Calculated properties

BaCa2Br6 [P-31m] (ε_[0001] = +1.2%, uniaxial) was studied in HSE06 hybrid DFT, where its lowest optical phonon at the zone centre (negative if imaginary) equals 29.57 cm⁻¹.
Zn2GaAl [C2/m] (P = 12 GPa) was studied in HISS, where its lowest optical phonon at the zone centre (negative if imaginary) equals 97.40 cm⁻¹.
Within MACE-MPA-0 (machine-learned potential), Mg2Cd2Hg2TeS5 [C2] (uniaxial strain ∥ [010]: +3%, transverse dimensions constant) is found to have a lowest optical phonon at the zone centre (negative if imaginary) of 10.36 cm⁻¹.
VW2C2 [Immm] was studied in r2SCAN meta-GGA, where its lowest optical phonon at the zone centre (negative if imaginary) equals 135.8 cm⁻¹.
BeZn3S2Se2 [Pm] was studied in GGA-PBEsol, where its lowest optical phonon at the zone centre (negative if imaginary) equals 53.15 cm⁻¹, its mean electronic relative permittivity equals 6.439 and its long-wavelength refractive index (mean over directions) equals 2.538.
YLu3Sb2S2 [Cm] was studied in SevenNet-0 (machine-learned potential), where its lowest optical phonon at the zone centre (negative if imaginary) equals 49.29 cm⁻¹.
Within MACE-MPA-0 (machine-learned potential), SrCaN4 [C2] (+1% uniaxial strain along [010]) is found to have a lowest optical phonon at the zone centre (negative if imaginary) of 61.82 cm⁻¹.
Zr2TiS3H3I3 [Cm] was studied in rVV10, where its lowest optical phonon at the zone centre (negative if imaginary) equals 96.66 cm⁻¹.
germanium disulfide [P63mc] was studied in HSE06+D3(BJ), where its lowest optical phonon at the zone centre (negative if imaginary) equals 35.14 cm⁻¹.
Within r2SCAN meta-GGA, CdHgZn2Se4 [P3m1] (P = 2 GPa) is found to have a lowest optical phonon at the zone centre (negative if imaginary) of 16.53 cm⁻¹.
HfSnS2 [R-3m] was studied in SOGGA, where its lowest optical phonon at the zone centre (negative if imaginary) equals 25.24 cm⁻¹.
Within r2SCAN meta-GGA, Al4AsSb3 [R3m] is found to have a lowest optical phonon at the zone centre (negative if imaginary) of 46.33 cm⁻¹.
Ta2Pt [I4/mmm] was studied in GGA-PBEsol, where its lowest optical phonon at the zone centre (negative if imaginary) equals 101.7 cm⁻¹.
YHBr2 [P63/mmc] (biaxial ε∥ = +1.2%, (0001) plane) was studied in PET-MAD-S 1.6+D3(BJ) (machine-learned potential), where its lowest optical phonon at the zone centre (negative if imaginary) equals 19.40 cm⁻¹.
Within CHGNet 0.3.0 (machine-learned potential), tin disulfide [Fd-3m] (uniaxial strain ∥ [001]: -3.6%, transverse dimensions constant) is found to have a lowest optical phonon at the zone centre (negative if imaginary) of 48.93 cm⁻¹.
Within r2SCAN+D3(BJ), phosphonium bromide [P4/nmm] ([100]–[001] shear strain: +3%) is found to have a lowest optical phonon at the zone centre (negative if imaginary) of 62.17 cm⁻¹.